Calculated properties

Calculations on Mg₅ZnO₆ [C2/m] with r²SCAN yield a unit cell volume (24 atoms) of 224.6 Å³. Calculations on MgSc₃S₄ [I4/mmm] with r²SCAN yield a unit cell volume of 282.9 Å³ and a number of atoms in the cell of 16. With PBEsol, we obtain for WB4 [Immm] a unit cell volume (10 atoms) of 84.53 Å³. Calculations on KAgH₂ [C2/m] with AM05 yield a unit cell volume (16 atoms) of 312.7 Å³. Calculations on InN [P63/mmc] with PBEsol yield a unit cell volume (Z = 2) of 51.75 Å³ and a volume per atom of 12.94 Å³. With MACE-MPA-0 (machine-learned potential), we obtain for half-Heusler MnNiSb [F-43m] a unit cell volume of 207.7 Å³ and a number of formula units Z of 4. Calculations on Pd3AuTl2Se [R-3m] with r2SCAN+rVV10 yield a unit cell volume (hexagonal axes, Z = 6) of 825.7 Å³. With vdW-DF-C09, we obtain for FeTi2Te3Se [Cm] a unit cell volume (Z = 2) of 305.9 Å³. Calculations on AgAlS₂ (silver thioaluminate) [P-4m2] with PBEsol yield a unit cell volume of 82.71 Å³, a number of formula units Z of 1 and a volume per atom of 20.68 Å³. With r2SCAN+rVV10, we obtain for MgBeCl4 [I-4] a unit cell volume of 281.6 Å³ and a number of atoms in the cell of 12. With PET-OMAD-S (machine-learned potential), we obtain for Na₃Sn [I4/mmm] a unit cell volume (Z = 2) of 219.2 Å³. With BLYP, we obtain for hcp palladium [P6₃/mmc] a unit cell volume (2 atoms) of 32.90 Å³ and a volume per atom of 16.45 Å³. Calculations on Na₃VTe₄ [R3m] with HSE06 yield a unit cell volume (hexagonal axes) of 741.2 Å³ and a number of formula units Z of 3. Calculations on Mo₂C (molybdenum hemicarbide) [R-3m] with HSE06 yield a unit cell volume (hexagonal axes) of 109.2 Å³, a number of formula units Z of 3 and a volume per atom of 12.14 Å³. Calculations on InNbO₄ (indium orthoniobate) [P2₁2₁2] with r²SCAN yield a unit cell volume (12 atoms) of 145.7 Å³ and a volume per atom of 12.15 Å³. With PBE+U, we obtain for Fe₂CoMo₃O₁₂ [Cmm2] a unit cell volume of 403.9 Å³ and a number of atoms in the cell of 36. With PBEsol, we obtain for BaSe₃ (barium triselenide) [P-42₁m] a unit cell volume of 215.4 Å³ and a number of atoms in the cell of 8. Calculations on Na4PbO3 [Cc] with LDA yield a unit cell volume of 517.0 Å³ and a number of formula units Z of 4. With r²SCAN, we obtain for NbW2Mo [P4mm] a unit cell volume (4 atoms) of 65.08 Å³. With r²SCAN, we obtain for Ba2Ca2Au4As3P [Cm] a unit cell volume of 585.2 Å³ and a number of atoms in the cell of 24. Calculations on Hf2ZrSnO8 [Cmmm] with PET-OMat-S (machine-learned potential) yield a unit cell volume (Z = 2) of 307.1 Å³ and a volume per atom of 12.80 Å³. With r²SCAN, we obtain for Mg8Fe2O11 [P-1] a unit cell volume of 203.9 Å³ and a number of atoms in the cell of 21. Calculations on monoclinic BaBiO3 [C2/m] with PBEsol yield a unit cell volume of 328.4 Å³ and a number of formula units Z of 4. With r²SCAN, we obtain for YRhIn [P-62m] a unit cell volume (Z = 3) of 190.0 Å³.